DFT results

When Hf3Se5Te (R3) is calculated with HSE06+D3, the unit cell volume (hexagonal axes) is 716.7 Å³, the number of formula units Z is 3 and the volume per atom is 26.55 Å³.

When AuCu (Amm2, orthorhombic) is calculated with PBE, the unit cell volume (4 atoms) is 63.73 Å³.

We ran MACE-MPA-0 (machine-learned potential) on Cu6MgO4 (P63mc, hexagonal) and found that its unit cell volume is 256.5 Å³, its number of formula units Z is 2 and its volume per atom is 11.66 Å³.

We ran SevenNet-0 (machine-learned potential) on NiAuIn (Imma) (remark: doubtful: it relaxed to a cell whose proportions differ from the given one's by over 8%) and found that its unit cell volume (Z = 4) is 221.2 Å³ and its volume per atom is 18.43 Å³.

When BaO3Pd (R-3, rhombohedral) is calculated with HSE06, the unit cell volume (hexagonal axes) is 457.6 Å³, the number of atoms in the cell is 30 and the volume per atom is 15.25 Å³.

When N3S2Y5 (R-3m, rhombohedral) is calculated with r2SCAN, the unit cell volume (hexagonal axes, Z = 3) is 512.7 Å³ and the volume per atom is 17.09 Å³.

We ran r2SCAN on CuAu-I ordered Ga0.5In0.5As (P-4m2, tetragonal) and found that its unit cell volume (4 atoms) is 102.1 Å³.

When GeHg8 (I4/mmm, tetragonal) is calculated with r2SCAN, the unit cell volume (Z = 2) is 444.1 Å³.

When Ti2Mo2Rh (I4/mmm) is calculated with r2SCAN, the unit cell volume (Z = 2) is 152.7 Å³ and the volume per atom is 15.27 Å³.

We ran PBEsol on O6SnSr2Ti (I4/m, tetragonal) and found that its unit cell volume (20 atoms) is 249.6 Å³ and its volume per atom is 12.48 Å³.

When O6ReSr2Ti (Fm-3m, cubic) is calculated with MACE-MPA-0 (machine-learned potential), the unit cell volume is 504.6 Å³ and the number of formula units Z is 4.

When EuGe4Ni2Y (Amm2, orthorhombic) is calculated with r2SCAN, the unit cell volume is 290.2 Å³, the number of atoms in the cell is 16 and the volume per atom is 18.14 Å³.

When Th(HF)(HNO3)15(XeF2)14(NO3)XeF3 (Cm) is calculated with r²SCAN+D4, the unit cell volume is 3704 Å³ and the number of formula units Z is 2.

We ran r²SCAN+U on Cl6CuMnW (P3, trigonal) and found that its unit cell volume is 213.9 Å³ and its number of atoms in the cell is 9.

We ran PET-OMAD-S (machine-learned potential) on B2GeIr2 (I4/mmm, tetragonal) and found that its unit cell volume is 115.1 Å³ and its number of formula units Z is 2.

We ran PET-OMAD-S (machine-learned potential) on BAl4AsSb4 (R3m) and found that its unit cell volume (hexagonal axes, 30 atoms) is 779.1 Å³ and its volume per atom is 25.97 Å³.

When TaW2 (Fmmm, orthorhombic) is calculated with rev-vdW-DF2, the unit cell volume is 197.7 Å³, the number of formula units Z is 4 and the volume per atom is 16.48 Å³.

When Ti8C4N (R-3m) is calculated with r2SCAN, the unit cell volume (hexagonal axes) is 474.2 Å³ and the number of formula units Z is 3.

When Al3CoCu2Sc3 (P-62m, hexagonal) is calculated with r2SCAN, the unit cell volume is 146.1 Å³ and the number of atoms in the cell is 9.

When BiO2Sc (P63/mmc, hexagonal) is calculated with r2SCAN, the unit cell volume (Z = 2) is 127.4 Å³.

When Cr3Si-type NiV3 is calculated with r2SCAN, the unit cell volume (8 atoms) is 99.96 Å³.

When Mo2Nb (Cmcm, orthorhombic) is calculated with PBEsol, the unit cell volume is 191.9 Å³ and the number of atoms in the cell is 12.

We ran r2SCAN on Ti8Ga4C3N (P-3m1) and found that its unit cell volume (Z = 1) is 214.9 Å³.

We ran HSE06 on N2Zn3 (C2/m, monoclinic) and found that its unit cell volume (30 atoms) is 331.1 Å³.